At the DFT (r2SCAN) level, Ti2Fe2Ni2GaAl in P-4m2 (remark: other calculations of this phase find no net moment) shows a total magnetic moment of 2.0 μB per formula unit.
According to hybrid DFT (HSE06), Mn2Te3 in P63/mcm has a total spin moment of 7.68 μB/formula unit.
According to DFT (LDA), hexagonal Co5Ru in P-62m (remark: another spin order may be lower) has a total magnetic moment of 6.4 μB per formula unit.
At the r²SCAN0 level, rhombohedral Ba4HfO6 in R-3c shows a magnetic moment of 0.00 μB/formula unit.
According to r²SCAN+U, orthorhombic BGeMnO5 in Pnnm has a net moment of 0.00 μB/formula unit.
At the PBE0 level, orthorhombic BeO6P2 in Ibam shows a net moment per formula unit of 0.00 μB.
At the r²SCAN+rVV10 level, trigonal GdRb2Te4Y in P-3m1 shows a magnetic moment of 0.00 μB/formula unit.
At the DFT (LDA) level, cubic CoCu in Fd-3m (remark: another spin order may be lower) shows a total magnetic moment of 1.46 μB/formula unit.
At the r²SCAN+rVV10 level, trigonal GaInSe3 in P3m1 shows a total magnetic moment per formula unit of 0.00 μB.
According to DFT (r2SCAN), trigonal Cl2O11W4 in P3m1 has a total magnetic moment of 0.00 μB/formula unit.
According to DFT (r2SCAN), tetragonal In2RbS4Tl in P4/mcc has a total magnetic moment of 0.00 μB per formula unit.
According to DFT (r2SCAN), monoclinic Li4O12Pd5 in C2/c has a total spin moment per formula unit of 0.00 μB.
At the DFT (PBE) level, cubic MgOsPtTi in F-43m shows a net moment per formula unit of 0.00 μB.
According to DFT (r2SCAN), cubic Ca7O8Pb in Fm-3m has a magnetic moment of 0.00 μB/formula unit.
At the hybrid DFT (HSE06) level, Bi2Ti4O11 in C2/c shows a magnetic moment per formula unit of 0.00 μB.
According to DFT (r2SCAN), monoclinic Ga5O12Sc3 in Cm has a magnetic moment per formula unit of 0.00 μB.
At the hybrid DFT (HSE06) level, rhombohedral GdOSi in R-3m (remark: other calculations of this phase find no net moment) shows a total magnetic moment per formula unit of 7.00 μB.
According to DFT (r2SCAN), tetragonal Fe6GeTl in P4/mmm (remark: another spin order may be lower) has a magnetic moment per formula unit of 15.53 μB.
At the r²SCANh level, SrRu2Rh2B4 in P-4 shows a total magnetic moment of 0.00 μB per formula unit.
At the DFT (PBE) level, orthorhombic CuF6Li3 in Pna21 shows a net magnetic moment of 2.0 μB/formula unit.
According to DFT (PBE), monoclinic KSb in P21/c has a magnetic moment per formula unit of 0.00 μB.
According to DFT (r2SCAN), hexagonal O11SrTa4 in P6322 has a net magnetic moment of 0.00 μB/formula unit.
At the r²SCAN+rVV10 level, triclinic I6PtTe2 in P-1 shows a magnetic moment of 0.00 μB per formula unit.
According to DFT (r2SCAN), trigonal B3ClHf2 in P-3m1 has a total magnetic moment of 0.00 μB per formula unit.
According to DFT (r2SCAN), Ca3Be4P4F2 in I4/mmm has a magnetic moment of 0.00 μB per formula unit.
At the DFT (r2SCAN) level, CdSc2O4 in Pnma shows a total magnetic moment of 0.00 μB per formula unit.
According to DFT (r2SCAN), monoclinic Cl6MnRh in C2 (remark: another spin order may be lower) has a total magnetic moment per formula unit of 4.0 Bohr magnetons.
At the DFT (PBEsol) level, 3C-BaCrO3 (remark: not the ground state) shows a magnetic moment of 1.99 μB per formula unit.
According to r²SCAN+rVV10, cubic FLuO in F-43m has a total magnetic moment of 0.00 μB per formula unit.
According to r²SCAN+rVV10, tetragonal BiGa2Sb in I-42d has a net magnetic moment of 0.00 μB/formula unit.
According to r²SCAN+rVV10, rhombohedral Se8TaZr3 in R-3m has a total magnetic moment of 0.00 μB per formula unit.
According to rev-vdW-DF2, CuAlGeS4 in I-4 has a total magnetic moment per formula unit of 0.00 Bohr magnetons.